According to r2SCAN, SrRh2Sn2 (P4/nmm) has a v_F,rms of 0.49 ×10⁶ m/s, an ω_log of 9.5 meV, a λ-weighted rms phonon frequency √⟨ω²⟩ of 12 meV, an electron-phonon coupling constant λ times mean square phonon energy of 61 meV², an energy below which phonons contribute 50% of the EPC constant λ of 8.8 meV and a high-energy cut-off of the phonon spectrum of 26 meV.
At the PBEsol level, TaCu5 (P4/mmm, tetragonal) shows a calculated band gap E_g of 0.00 eV.
At the r²SCAN for the defects, against the other code's G0W0 band edges level, Al2SeO6 (Pnnm) shows a Fermi-level limit for hole doping measured upward from the one-shot GW valence band top of 1.53 eV.
At the r2SCAN level, Na2TiSi4O11 (I4/m, tetragonal) shows an absolute value of the nuclear quadrupole coupling constant of titanium of 28.6 MHz, a maximum titanium nuclear quadrupole resonance (NQR) frequency of 6.12 MHz, a Si-site V_zz of -2.82 ×10²¹ V/m² and an electric field gradient asymmetry η at the silicon nucleus of 0.31.
At the HSE06 level, CaCoRuO5 (P-1, triclinic) shows a calculated direct band gap of 2.00 eV.
At the r²SCAN+rVV10 level, C12H8O14Sr2 (P-1, triclinic) shows a shear modulus μ of 18.8 GPa, a modulus of elasticity in tension of 47.7 GPa, a Poisson's coefficient ν of 0.27, a density ρ of 2.37 g/cm3, a K of 28.1 GPa and an elastic anisotropy (universal index) of 6.4.
According to r2SCAN, a CaRuO4(001) slab (Pbcn, orthorhombic) (outermost layer O, subsurface O, from the bulk band edges) has a surface ionization energy of 6.33 eV.
According to r2SCAN, LiTlSiF6 (P312, trigonal) has a calculated band gap E_g of 5.56 eV.
According to r2SCAN, Ba and Nd on each other's sites in Ba2NdCu3O6 (P4/mmm) (charge: 0) has an antisite pair formation energy (nearby sites) of 1.36 eV.
At the r²SCAN+rVV10 level, Ga4N2PSb (R3m) (on the lattice of Al4N2PSb) shows a calculated band gap E_g of 0.00 eV.
At the r2SCAN level, K2MoO3S (C2/m, monoclinic) shows a mean on-site interatomic force constant (IFC) for K of 34 N/m, a mean on-site interatomic force constant (IFC) for Mo of 876 N/m, a mean on-site interatomic force constant (IFC) for O of 246 N/m and a mean on-site interatomic force constant (IFC) for S of 136 N/m.
According to r2SCAN, Pd3CuSb (P21/m) has a mean Bader atomic volume of palladium of 16.3 Å³, a mean Bader atomic volume of copper of 11.5 Å³ and a mean Bader atomic volume of antimony of 17.2 Å³.